Within r2SCAN meta-GGA, TaSi [Immm, no. 71] is found to have a mean interband ε2 from 800 to 2500 nm of 32. Hf2InC [R3m, no. 160] was studied in r2SCAN meta-GGA, where its mean interband ε2 from 800 to 2500 nm equals 25. La2Zn3Si6 [Cmcm, no. 63] was studied in r2SCAN meta-GGA, where its mean interband ε2 from 800 to 2500 nm equals 18. Hf2Ga2Al3 [C2/m, no. 12] was studied in r2SCAN meta-GGA, where its mean interband ε2 from 800 to 2500 nm equals 30. Within r2SCAN meta-GGA, YMo2SiC [Cmcm] is found to have a mean interband ε2 from 800 to 2500 nm of 37. ScTiAl2 [P4/mmm, no. 123] was studied in r2SCAN meta-GGA, where its mean interband ε2 from 800 to 2500 nm equals 31. Within r2SCAN+rVV10, Y8InSe4 [I4/m] is found to have a mean interband ε2 from 800 to 2500 nm of 29.